DFT results

crystal; space group; case; theory; result
TiSn3O8; Immm; -; r2SCAN meta-GGA; "isochoric heat capacity (50 K) 24 J/(mol K); isochoric heat capacity (100 K) 80 J/(mol K); isochoric heat capacity (200 K) 170 J/(mol K); isochoric heat capacity (298 K) 222 J/(mol K); isochoric heat capacity (600 K) 275 J/(mol K); isochoric heat capacity (1000 K) 290 J/(mol K)"
GaZr2N; P6_3/mmc; -; r2SCAN meta-GGA; "energy above hull 69 meV/atom; cohesive energy 6.02 eV/atom; states at Fermi level 0.31 per eV per atom; unenhanced Sommerfeld coefficient 2.92 mJ/(mol K²); density 6.86 g/cm³"
MnYB; P4/nmm; -; r2SCAN+rVV10; "energy above hull 53 meV/atom; cohesive energy 5.03 eV/atom; states at Fermi level 0.54 per eV per atom; unenhanced Sommerfeld coefficient 3.78 mJ/(mol K²); density 5.17 g/cm³"
Pd2Ni2Ti2HfAs4; Pm; -; r2SCAN meta-GGA; "energy above hull 24 meV/atom; cohesive energy 4.83 eV/atom; states at Fermi level 0.18 per eV per atom; unenhanced Sommerfeld coefficient 4.7 mJ/(mol K²); density 8.47 g/cm³; formation energy with spin-orbit coupling -0.766 eV/atom"
Cu2Au3Al2; Immm; -; r2SCAN meta-GGA; "energy above hull 91 meV/atom; cohesive energy 3.80 eV/atom; states at Fermi level 0.19 per eV per atom; unenhanced Sommerfeld coefficient 3.22 mJ/(mol K²); density 12.24 g/cm³; formation energy with spin-orbit coupling -0.206 eV/atom"
InZn2Mg5; I4/mcm; -; r2SCAN meta-GGA; "energy above hull 43 meV/atom; cohesive energy 1.81 eV/atom; states at Fermi level 0.38 per eV per atom; unenhanced Sommerfeld coefficient 7.28 mJ/(mol K²); density 3.68 g/cm³"
palladium(IV) oxide (PdO2); R-3m; -; r2SCAN+rVV10; "isochoric heat capacity (50 K) 5.4 J/(mol K); isochoric heat capacity (100 K) 15.0 J/(mol K); isochoric heat capacity (200 K) 37.2 J/(mol K); isochoric heat capacity (298 K) 52.2 J/(mol K); isochoric heat capacity (600 K) 67.8 J/(mol K); isochoric heat capacity (1000 K) 72.3 J/(mol K)"
ZrCo2P2; P-3m1; (11-20) surface, 3.6 Å film; PBEsol+DMFT; electronic heat capacity coefficient γ 30.105 mJ/(mol K²)
Tl2Ga2Te3; C2/m; -; r2SCAN+rVV10; "energy above hull 15 meV/atom; cohesive energy 2.98 eV/atom; states at Fermi level 0.014 per eV per atom; unenhanced Sommerfeld coefficient 0.21 mJ/(mol K²); density 6.80 g/cm³; formation energy with spin-orbit coupling -0.333 eV/atom"
VTiZr2S8; P-3m1; 4 GPa; PBEsol+DMFT; electronic heat capacity coefficient γ 34.46 mJ/(mol K²)
Ga2Pt3Y; P6_3/mmc; -; r2SCAN meta-GGA; "energy above hull 0.0 meV/atom; cohesive energy 5.50 eV/atom; states at Fermi level 0.33 per eV per atom; unenhanced Sommerfeld coefficient 4.62 mJ/(mol K²); density 13.14 g/cm³; formation energy with spin-orbit coupling -0.999 eV/atom"
Ta2CrMn2Co; C2/m; -; PBEsol+DMFT; electronic heat capacity coefficient γ 23.412 mJ/(mol K²)
YPt5Ge2; Immm; -; r2SCAN meta-GGA; "energy above hull 58 meV/atom; cohesive energy 5.77 eV/atom; states at Fermi level 0.49 per eV per atom; unenhanced Sommerfeld coefficient 9.12 mJ/(mol K²); density 14.6 g/cm³; formation energy with spin-orbit coupling -0.702 eV/atom"
NiAl; C2/m; -; PBEsol+DMFT; electronic heat capacity coefficient γ 2.046 mJ/(mol K²)
Ir4CoFe; Cmc2_1; -; r2SCAN meta-GGA; "energy above hull 76 meV/atom; cohesive energy 6.32 eV/atom; states at Fermi level 0.85 per eV per atom; unenhanced Sommerfeld coefficient 11.94 mJ/(mol K²); density 18.23 g/cm³; formation energy with spin-orbit coupling -0.017 eV/atom"
nickel thiophosphate; C2/m; -; r2SCAN+rVV10; "vibrational entropy (50 K) 0.18 k_B per atom; vibrational entropy (100 K) 0.77 k_B per atom; vibrational entropy (200 K) 1.98 k_B per atom; vibrational entropy (298 K) 2.93 k_B per atom; vibrational entropy (600 K) 4.85 k_B per atom; vibrational entropy (1000 K) 6.34 k_B per atom"
NbV4Mo; F-43m; -; r2SCAN meta-GGA; "energy above hull 31 meV/atom; cohesive energy 5.18 eV/atom; states at Fermi level 0.32 per eV per atom; unenhanced Sommerfeld coefficient 4.44 mJ/(mol K²); density 7.43 g/cm³"
strontium selenite (SrSeO3); P2_1/c; -; r2SCAN+rVV10; "isochoric heat capacity (50 K) 26.0 J/(mol K); isochoric heat capacity (100 K) 53.5 J/(mol K); isochoric heat capacity (200 K) 83.0 J/(mol K); isochoric heat capacity (298 K) 98.5 J/(mol K); isochoric heat capacity (600 K) 116.0 J/(mol K); isochoric heat capacity (1000 K) 121.5 J/(mol K)"
Al3Ni2Ta; P4/mmm; -; PBEsol+DMFT; electronic heat capacity coefficient γ 5.220 mJ/(mol K²)
VRhBa2O6; Fm-3m; -; DFT (PBEsol); "lowest optical phonon at the zone centre (negative if imaginary) 130.5 cm⁻¹; mean linear thermal expansion coefficient at 300 K 9.744 10⁻⁶/K; mean Grüneisen parameter at 300 K 1.954; heat capacity at constant pressure at 300 K 205.7 J/(mol K); entropy at 298.15 K 213.0 J/(mol K)"
monoclinic potassium trifluorochromate(II) (KCrF3); -; -; r2SCAN+U; "vibrational entropy (50 K) 16.0 J/(mol K); vibrational entropy (100 K) 51.0 J/(mol K); vibrational entropy (200 K) 109.5 J/(mol K); vibrational entropy (298 K) 152.0 J/(mol K); vibrational entropy (600 K) 233.5 J/(mol K); vibrational entropy (1000 K) 296.0 J/(mol K)"
Zn2PdZr; F-43m; -; r2SCAN meta-GGA; "energy above hull 33 meV/atom; cohesive energy 3.67 eV/atom; states at Fermi level 0.37 per eV per atom; unenhanced Sommerfeld coefficient 3.48 mJ/(mol K²); density 8.49 g/cm³"
Sn4AlPd3La2; P-4m2; -; r2SCAN meta-GGA; "energy above hull 71 meV/atom; cohesive energy 4.47 eV/atom; states at Fermi level 0.36 per eV per atom; unenhanced Sommerfeld coefficient 8.5 mJ/(mol K²); density 7.97 g/cm³; formation energy with spin-orbit coupling -0.792 eV/atom"
Hf2PdNi3Al2; P3m1; -; PBEsol+DMFT; electronic heat capacity coefficient γ 13.512 mJ/(mol K²)